Computed values

GW (G0W0@PBE) gives zinc-blende BP [F-43m] (+2% uniaxial strain along [111], other dimensions held) a theoretical band gap of 1.88 eV. In the lab, unstrained BP (zinc blende, F-43m) shows a band gap of 2.0 eV.
GGA-PBEsol gives TiW2Al [#123] a K_0 of 192 GPa.
r2SCAN+rVV10 predicts that FeSbSe3 [#160] has a cell volume per atom of 25.6 Å^3/atom.
PBE0 predicts that zinc-blende aluminium phosphide (+1% equibiaxial strain in (001)) has a theoretical smallest valence-to-conduction band gap at the same k-point of 4.775 eV. As measured, unstrained AlP (F-43m) has a smallest direct gap of 3.6 eV (298 K, at zone centre).